Ta5Cu4Ge4 (space group I4/m, No. 87) was studied in r²SCAN, where its unit cell volume (Z = 2) equals 385.1 Å³.